According to LDA, GeC (germanium carbide) (R-3m, No. 166) has a unit cell volume (hexagonal axes, Z = 6) of 143.5 Å³ and a volume per atom of 11.96 Å³.
At the rev-vdW-DF2 level, parascandolaite (potassium magnesium trifluoride) shows a unit cell volume (5 atoms) of 64.50 Å³ and a volume per atom of 12.90 Å³.
According to HSE12s, Ti3Ir (Fm-3m, No. 225) (remark: doubtful: the cells may be in different spin or electronic states, so their differences needn't come from the stated change) has a unit cell volume of 243.2 Å³ and a number of atoms in the cell of 16.
At the HSE06 level, rock-salt GaAs (Fm-3m) shows a unit cell volume of 151.3 Å³ and a number of formula units Z of 4.
At the PBEsol level, Nb6CN5 (R32, No. 155) shows a unit cell volume (hexagonal axes) of 386.4 Å³ and a number of formula units Z of 3.
At the r²SCAN+rVV10 level, NiP2Se7 (P-3m1, No. 164) shows a unit cell volume of 199.7 Å³ and a number of atoms in the cell of 10.
According to PBE, Zn2(NH3)H(BH4)2(NH2) (Cm, No. 8) has a unit cell volume of 414.8 Å³ and a number of atoms in the cell of 40.
According to PBEsol, Cr4Ru8Be3Sn (Pm-3m, No. 221) has a unit cell volume (16 atoms) of 197.8 Å³ and a volume per atom of 12.36 Å³.
According to HSE06, YSc2In3Se6 (C2/m) has a unit cell volume of 639.3 Å³ and a number of atoms in the cell of 24.
At the PBEsol level, TaNb5V4 (Amm2, No. 38) shows a unit cell volume of 315.0 Å³ and a number of formula units Z of 2.
At the PET-OMat-S (machine-learned potential) level, Y4GaAlN6 (C2/m, No. 12) shows a unit cell volume of 313.8 Å³ and a number of atoms in the cell of 24.
According to r²SCAN+rVV10, MoPt3P5 (Pca21, No. 29) has a unit cell volume of 1122 Å³ and a number of formula units Z of 8.
At the r²SCAN level, Na2Au (I4/mcm, No. 140) shows a unit cell volume of 298.6 Å³ and a number of formula units Z of 4.
At the HSE06 level, PbTi2O5 (C2, No. 5) shows a unit cell volume of 591.7 Å³, a number of atoms in the cell of 48 and a volume per atom of 12.33 Å³.
At the r²SCAN+rVV10 level, K3Sr2As3 (I-42m, No. 121) shows a unit cell volume of 1018 Å³ and a number of formula units Z of 4.
At the rSCAN level, Li3Zn (P-6m2, No. 187) shows a unit cell volume (Z = 1) of 68.19 Å³.